Computed values

[r2SCAN+D3(BJ)] S4Te2VZr2 (space group Cm): unit-cell volume = 453.2 Å³, number of formula units Z = 2